Simulation summary

[LDA] Cl5Cr2 (C2/c): conventional cell volume (Z = 4) = 567.8 Å³
[PBE+D3(BJ)] O8Sn7Zn (Cm): conventional cell volume = 555.5 Å³, number of atoms in the cell = 32
[r²SCAN] InLiO4Zn2 (I4/mmm): conventional cell volume = 161.9 Å³, number of formula units Z = 2, volume per atom = 10.12 Å³
[rev-vdW-DF2] N4WZn3 (Pmn2_1): conventional cell volume = 199.3 Å³, number of atoms in the cell = 16, volume per atom = 12.46 Å³
[MACE-MPA-0 (machine-learned potential)] K4Na2PSb (Amm2): conventional cell volume = 547.6 Å³, number of formula units Z = 2, volume per atom = 34.23 Å³
[SevenNet-0 (machine-learned potential)] Ge3MoSi3W2 (Cm): conventional cell volume = 261.8 Å³, number of atoms in the cell = 18
[r²SCAN] Co2IrSn (P-3): conventional cell volume (32 atoms) = 488.6 Å³
[PBEsol] LiNa2S4Sb (I-4): conventional cell volume (Z = 2) = 374.7 Å³
[r²SCAN] MgZr4SnC2 (P-6m2): conventional cell volume = 149.1 Å³, number of formula units Z = 1
[LDA] rock-salt scandium monoselenide: conventional cell volume = 152.5 Å³, number of formula units Z = 4
[r²SCAN] CaB4O7 (Pmn21): conventional cell volume = 193.7 Å³, number of atoms in the cell = 24, volume per atom = 8.070 Å³
[r2SCAN+D4] KSb (P21/c): conventional cell volume = 606.7 Å³, number of atoms in the cell = 16
[PET-OMat-S (machine-learned potential)] EuGa3La2 (P4/mmm): conventional cell volume = 160.4 Å³, number of atoms in the cell = 6
[SevenNet-l3i5 (machine-learned potential)] PtHgSi2 (P-3m1): conventional cell volume = 78.98 Å³, number of atoms in the cell = 4
[SevenNet-0 (machine-learned potential)] SrNiSnN (P4/nmm): conventional cell volume = 148.8 Å³, number of formula units Z = 2
[PBEsol] InZn3 (Pm-3m): conventional cell volume (Z = 1) = 67.59 Å³